At the HSE06 level, hexagonal PrPdP (P6_3/mmc) shows a thermopower S (undoped, a direction, 300 K) of -7 uV/K, a thermopower S (undoped, a direction, 600 K) of -11 uV/K, a thermopower S (undoped, a direction, 900 K) of -11 uV/K, a S_c (undoped, 300 K) of -16 uV/K, a S_c (undoped, 600 K) of -43 uV/K and a S_c (undoped, 900 K) of -71 uV/K. At the HSE06+SOC level, monoclinic InAl2Sb3 (Cc) shows a Seebeck coefficient at zero doping and T = 900 K of -241 uV/K. At the r2SCAN+SOC level, Sr6GaN5 (P63/mcm) (remark: The undoped crystal's own electrons and holes change the coefficient by 10 μV/K or more up to 10¹⁹ per cm³ at 600 K and up to 10²⁰ at 900 K, and the second set's often at heavier doping and lower temperature too. Those values, of which some even have their sign reversed, hang on the gap, and on giving electrons and holes the same relaxation time. r2SCAN usually makes a gap too narrow. HSE06 gives these bands a gap of 1.17 eV) shows a thermopower S (undoped, a direction, 300 K) of -689 uV/K, a thermopower S (undoped, a direction, 600 K) of -395 uV/K, a thermopower S (undoped, a direction, 900 K) of -294 uV/K, a S_c (undoped, 300 K) of -770 uV/K, a S_c (undoped, 600 K) of -449 uV/K and a S_c (undoped, 900 K) of -331 uV/K. According to HSE06+SOC, tetragonal Bi2Cu2O2TeSe (P4mm) has a Seebeck coefficient at zero doping and T = 600 K of -15 uV/K and a Seebeck coefficient at zero doping and T = 900 K of -19 uV/K. According to r2SCAN+SOC, monoclinic BiSbTe3 (P2/m) (remark: The undoped crystal's own electrons and holes change the coefficient by 10 μV/K or more up to 10¹⁹ per cm³ at 300 K, up to 10²⁰ at 600 K and up to 10²⁰ at 900 K, and the second set's often at heavier doping and lower temperature too. Those values hang on the gap, and on giving electrons and holes the same relaxation time. r2SCAN usually makes a gap too narrow. HSE06 gives these bands a gap of 0.12 eV) has an intrinsic thermopower along the most conductive direction at 300 K of 53 uV/K, an intrinsic thermopower along the most conductive direction at 600 K of 17 uV/K, an intrinsic thermopower along the second most conductive direction at 300 K of 58 uV/K and an intrinsic thermopower along the second most conductive direction at 600 K of 21 uV/K.